| Compound | Space group | System | Method | Remark | Result | observed |
|---|---|---|---|---|---|---|
| In$_{4}$PAsSb$_{2}$ | Pmm2, #25 | biaxially strained by +1% in the (001) plane, cell otherwise fixed | r2SCAN meta-GGA | - | frequency of the lowest Γ-point optical mode (negative values denote imaginary frequencies) 38.85 1/cm | - |
| Ca$_{2}$FeO$_{3}$ | Immm, #71 | - | GGA-PBEsol | - | volumetric mass density 4.202 g/cm³; average nearest-neighbor distance 2.026 Å; lattice constant a 3.271 Å; lattice parameter b 3.699 Å; c lattice constant 12.02 Å; avg. NN distance at the Fe site (4 neighbors) 1.883 Å | - |
| C22H30MgN4O12 | P-1 | - | r2SCAN+rVV10 | - | occupation n_2p per O atom 4.9; band center ε_2p − E$_{VBM}$ of occupied O states -3.54 eV | - |
| BiInS3 | Pnma | Pb on Bi's site, in the growth that favours it most | r2SCAN+rVV10 with HSE06 band edges | further charges may be stable | defect formation energy ΔH$_{D}$,q (q = +1, E$_{F}$ = E$_{V}$) 0.73 eV; defect formation energy ΔH$_{D}$,q (q = -1, E$_{F}$ = E$_{V}$) 1.50 eV | - |
| YPt | Cmcm, #63 | - | r2SCAN meta-GGA | - | ⟨ε$_{2}$^inter⟩ (800–2500 nm) 23 | - |
| CaZnO2 | Pmc21 | - | HSE06 hybrid DFT | - | atomic volume 14.4 Å3/atom | - |
| Ti$_{4}$CuAg | Cmmm, #65 | - | HSE06 hybrid DFT | - | frequency of the lowest Γ-point optical mode (negative values denote imaginary frequencies) 103.5 1/cm | - |
| La$_{2}$Ni$_{3}$GaSi$_{4}$ | P-4m2, #115 | - | r2SCAN meta-GGA | - | mean atoms-in-molecules (AIM) basin volume for La 19.9 Å^3; mean atoms-in-molecules (AIM) basin volume for Ni 14.8 Å^3; mean atoms-in-molecules (AIM) basin volume for Ga 15.5 Å^3; mean atoms-in-molecules (AIM) basin volume for Si 16.5 Å^3 | - |
| GeF$_{2}$ | Pnma, #62 | - | r2SCAN+rVV10 | - | hull distance 28 meV per atom; cohesive energy E$_{c}$ 4.14 eV atom⁻¹; volumetric mass density 3.97 g/cm³ | GeF2 (P212121): cohesive energy 4.19 eV per atom (heats of formation); GeF2 (orthorhombic, P212121): density 3.64 g/cm³ (298 K) |
| Zr$_{2}$ON$_{2}$ | P1, #1 | - | r2SCAN meta-GGA | - | hull distance 61 meV per atom; cohesive energy E$_{c}$ 7.10 eV atom⁻¹; volumetric mass density 6.20 g/cm³ | - |
| Na$_{5}$Dy$_{4}$Si$_{4}$O$_{16}$F | I-4, #82 | 300 K | r2SCAN meta-GGA | - | lattice thermal conductivity along the a axis within a single 100 nm grain 1.3 W/(m·K); intragrain lattice thermal conductivity along b for a grain size of 100 nm 1.3 W/(m·K); c-axis κ$_{ph}$ within one 100 nm crystallite 1.7 W/(m·K) | - |
| Sr6InAl2 | Immm | - | r2SCAN meta-GGA | - | spontaneous magnetization 0.019 T; degree of spin polarisation at the Fermi energy 18 % | - |
| ordered Ba$_{1.5}$Ca$_{0.5}$Ag | C2/m, #12 | - | r2SCAN meta-GGA | - | Ba 5d PDOS at E$_{F}$ (states/eV/Ba atom) 0.99; Ca 3d PDOS at E$_{F}$ (states/eV/Ca atom) 0.52; Ag 4d PDOS at E$_{F}$ (states/eV/Ag atom) 0.024 | - |
| SrAg$_{5}$Sn$_{2}$ | Immm, #71 | 119Sn Mössbauer spectroscopy | r2SCAN meta-GGA | - | Sn isomer shift δ (vs. CaSnO$_{3}$ or SnO$_{2}$) 1.96 mm/s; Mössbauer quadrupole splitting of tin 0.65 mm/s; tin electric field gradient (V$_{zz}$) -7.58 ×10²¹ V/m²; electric field gradient asymmetry η at the tin nucleus 0.42 | - |
| ScCoAl$_{5}$ | P4/mmm, #123 | 600 K | r2SCAN meta-GGA | - | median mean free path of heat-carrying phonons 13 nm; median heat-carrier speed 4.2 km/s; median τ of heat-carrying phonons 3.1 ps | - |
| Al2BiSb | I-42d | (101) surface, ending in Bi over Al and, on the other side, ending in Al over Bi | r2SCAN+rVV10 | - | mean specific surface energy 0.93 J/m²; tensile surface stress averaged over both faces and all in-plane directions 1.8 N/m | - |
| Ca2Ni5C3 | P4/mbm | - | r2SCAN meta-GGA | - | atomic volume 12.9 Å3/atom | - |
| In$_{24}$RuSi$_{11}$S$_{36}$ | P1, #1 | - | r2SCAN+rVV10 | - | atomic volume 24.5 Å3/atom | - |
| maslovite (BiPtTe) | - | (110) facet, a half-occupied layer of Te termination above BiPt$_{2}$Te | r2SCAN+rVV10 | - | outward displacement of the outermost Te atoms relative to the slab centre -0.11 Å | - |
| Sc$_{5}$Pd$_{6}$Zn | Immm, #71 | - | r2SCAN meta-GGA | - | stiffness coefficient c$_{44}$ 45.0 GPa; stiffness coefficient c$_{55}$ 25.8 GPa; stiffness coefficient c$_{66}$ 30.6 GPa | - |
| TiPdZn6 | P4/mmm | - | r2SCAN meta-GGA | - | Pd quadrupolar coupling constant C$_{Q}$ (absolute value) 32.5 MHz; Pd NQR frequency ν$_{NQR}$ (highest line) 9.75 MHz | - |
| Ge$_{0.16}$As$_{0.09}$P$_{0.07}$Se$_{0.68}$ glass | - | - | r2SCAN+rVV10 | a learned potential made the glass | specific mass 4.12 g/cm³ | - |
| PtBr$_{3}$ | R-3, #148 | - | r2SCAN+rVV10 | - | shortest Pt–Br distance 2.45 Å | - |
| α-Al$_{2}$O$_{3}$ | - | substitutional Ge on the Al site (Ge$_{\mathrm{Al}}$) | r2SCAN meta-GGA | - | metastable E(1+/0) - E$_{VBM}$ 5.10 eV; metastable E(0/1-) - E$_{VBM}$ 4.53 eV; metastable E(1-/2-) - E$_{VBM}$ 6.99 eV | - |